Calculated properties

KInO<sub>2</sub> (space group R-3m, #166); optB86b-vdW; total spin moment 0.00 μB/formula unit